Calculated properties

Formula  Space group  Method  Conventional cell volume [Å³]  Number of formula units Z  Volume per atom [Å³]
Fe3Ni  Immm, orthorhombic  PET-OMat-S (machine-learned potential)  92.38  2  11.55